DFT results

formula & space group & method & result \\
\hline
CaMgBi intermetallic & I4/mmm & PET-OMAD-S (machine-learned potential) & volume of the unit cell 331.0 Å³; number of formula units Z 4; volume per atom 27.59 Å³ \\
C$_4$H$_6$I$_2$N$_2$Zn & Cmcm & DFT-LDA & volume of the unit cell (60 atoms) 932.4 Å³ \\
Cs$_2$NaGdAt$_6$ & Fm-3m & r²SCAN+rVV10 & volume of the unit cell (Z = 4) 1942 Å³ \\
A15 Nb$_3$Ir & - & MACE-MPA-0 (machine-learned potential) & volume of the unit cell 138.9 Å³; number of formula units Z 2; volume per atom 17.37 Å³ \\
NiAu$_3$ intermetallic & I4/mmm & r²SCAN & volume of the unit cell (16 atoms) 253.4 Å³ \\
TaVWRu intermetallic & P4mm & MACE-MPA-0 (machine-learned potential) & volume of the unit cell (4 atoms) 61.83 Å³ \\
Ga2BiSb & P-4m2 & r²SCAN+rVV10 & volume of the unit cell 119.7 Å³; number of formula units Z 1 \\
Hg$_6$S$_3$Se$_2$Te & P3m1 & Stillinger-Weber (force field) & volume of the unit cell (12 atoms) 327.9 Å³ \\
Ag$_4$Al$_3$ intermetallic & R-3m & DFT-LDA & volume of the unit cell (hexagonal axes, 21 atoms) 335.5 Å³ \\
NiF$_3$ (nickel fluoride) & R-3 & PBE+U & volume of the unit cell (hexagonal axes) 281.5 Å³; number of formula units Z 6 \\
BiInO$_3$ (bismuth indium oxide) & C2/c & r²SCAN & volume of the unit cell (Z = 8) 586.0 Å³ \\
Ti$_4$Co$_2$AlGa$_5$ intermetallic & I4mm & PET-OMat-S (machine-learned potential) & volume of the unit cell 349.0 Å³; number of atoms in the cell 24; volume per atom 14.54 Å³ \\
W4GaSe8 & F-43m & SevenNet-l3i5 (machine-learned potential) & volume of the unit cell (Z = 4) 1086 Å³; volume per atom 20.88 Å³ \\
Sr$_2$ScTaO$_6$ (strontium scandium tantalum oxide) & P4/mmm & LAK & volume of the unit cell 136.2 Å³; number of atoms in the cell 10; volume per atom 13.62 Å³ \\
Ba$_2$Pt$_2$Cu intermetallic & Immm & r²SCAN & volume of the unit cell (10 atoms) 251.1 Å³; volume per atom 25.11 Å³ \\
TaNb$_2$N$_3$ (tantalum niobium nitride) & C2/m & SevenNet-l3i5 (machine-learned potential) & volume of the unit cell 266.8 Å³; number of atoms in the cell 24 \\
PNTe & P-1 & r²SCAN+rVV10 & volume of the unit cell 1545 Å³; number of formula units Z 25 \\
Hg$_2$TeO$_4$ & C2/c & r²SCAN+rVV10 & volume of the unit cell 418.3 Å³; number of atoms in the cell 28 \\
HfMoN$_2$ (hafnium molybdenum nitride) & P-3m1 & SevenNet-0 (machine-learned potential) & volume of the unit cell 86.94 Å³; number of formula units Z 2; volume per atom 10.87 Å³ \\
epsilon-Ni$_3$N & - & PET-OMAD-S (machine-learned potential) & volume of the unit cell 75.84 Å³; number of atoms in the cell 8; volume per atom 9.480 Å³ \\
C7H10N2O6 & C2/c & r²SCAN+rVV10 & volume of the unit cell 809.0 Å³; number of formula units Z 4 \\
BaGeSi & P3m1 & r²SCAN & volume of the unit cell 371.9 Å³; number of formula units Z 4 \\
Y$_8$SbTe$_4$Se$_3$ & R-3m & r²SCAN+rVV10 & volume of the unit cell (hexagonal axes, Z = 3) 1300 Å³ \\
Hf$_4$Ta$_3$NbN$_4$ (hafnium tantalum niobium nitride) & I4mm & SG4 & volume of the unit cell (24 atoms) 331.1 Å³ \\
Pt$_5$ZnP (platinum zinc phosphide) & P4/mmm & GGA-PBEsol & volume of the unit cell (7 atoms) 103.5 Å³; volume per atom 14.78 Å³ \\
Ag$_2$MnTeO$_6$ & R3 & r²SCAN+U & volume of the unit cell (hexagonal axes) 382.5 Å³; number of atoms in the cell 30 \\
CuSnO$_2$ (copper tin oxide) & P4mm & PBE+D3(BJ) & volume of the unit cell (Z = 1) 61.96 Å³ \\
1T-CoSe$_2$ & - & DFT-LDA & volume of the unit cell 49.63 Å³; number of formula units Z 1 \\
ZrSSe & Cm & r²SCAN+D3(BJ) & volume of the unit cell (12 atoms) 288.6 Å³ \\
antifluorite Na2S & Fm-3m & revPBE & volume of the unit cell 295.9 Å³; number of formula units Z 4; volume per atom 24.66 Å³ \\
Ag$_5$Pd$_3$ intermetallic & C2/m & PET-MAD-S 1.6 (machine-learned potential) & volume of the unit cell (16 atoms) 262.9 Å³ \\
zinc-blende GaN & - & optB88-vdW & volume of the unit cell (8 atoms) 95.12 Å³; volume per atom 11.89 Å³ \\